{"compound": "GaLiGe", "space_group": "F-43m, #216", "method": "GGA-PBE", "unit cell volume (12 atoms) [Å³]": 219.5, "volume per atom [Å³]": 18.29}
{"compound": "Co2Re3WB3", "space_group": "Amm2, #38", "method": "r²SCAN", "volume of the conventional unit cell (Z = 2) [Å³]": 191.0, "volume per atom [Å³]": 10.61}
{"compound": "Ti2In3N5", "space_group": "I4/mmm, #139", "method": "r²SCAN", "unit cell volume (20 atoms) [Å³]": 230.8}
{"compound": "Rh5Ca4Si3", "space_group": "C2/m, #12", "method": "r²SCAN", "cell volume V (Z = 2) [Å³]": 411.1}
{"compound": "MnV2Si6", "space_group": "C222, #21", "method": "r²SCAN", "unit-cell volume (Z = 2) [Å³]": 217.8}
{"compound": "ReSeTe", "space_group": "P-6m2, #187", "method": "rev-vdW-DF2", "volume of the unit cell (6 atoms) [Å³]": 136.7, "volume per atom [Å³]": 22.79}
{"compound": "VNbB8", "space_group": "C2/m, #12", "method": "PET-MAD-S 1.6 (machine-learned potential)", "conventional cell volume (20 atoms) [Å³]": 167.2}
{"compound": "Al4As3Bi", "space_group": "Amm2, #38", "method": "vdW-DF-cx", "conventional cell volume [Å³]": 410.0, "number of formula units Z": 2, "volume per atom [Å³]": 25.63}
{"compound": "V4LaSr3O12", "space_group": "I4/m, #87", "method": "r²SCAN+U", "unit cell volume (40 atoms) [Å³]": 463.2}
{"compound": "RuPdGe2", "space_group": "P21", "method": "SevenNet-0 (machine-learned potential)", "unit cell volume (8 atoms) [Å³]": 121.9, "volume per atom [Å³]": 15.24}
{"compound": "VMg2O3", "space_group": "P-3m1, #164", "method": "PET-OMat-S (machine-learned potential)", "remark": "doubtful: it relaxed to a cell whose proportions differ from the given one's by over 8%", "cell volume (6 atoms) [Å³]": 60.62}
{"compound": "cubic aluminium phosphide", "method": "GFN1-xTB (tight binding)", "conventional cell volume [Å³]": 172.0, "number of formula units Z": 4}
{"compound": "ZnPtHf", "space_group": "P-62m, #189", "method": "r²SCAN", "conventional cell volume [Å³]": 153.4, "number of atoms in the cell": 9}
{"compound": "CuLi5Sb2S8", "space_group": "P1, #1", "method": "GGA-PBEsol", "conventional cell volume [Å³]": 336.2, "number of atoms in the cell": 16}
{"compound": "AlTa3Zr2", "space_group": "Cmmm, #65", "method": "r²SCAN+rVV10", "volume of the conventional unit cell [Å³]": 227.7, "number of atoms in the cell": 12}
{"compound": "PtCo2Fe", "space_group": "Pmmm, #47", "method": "EAM (force field)", "conventional cell volume (Z = 1) [Å³]": 47.25}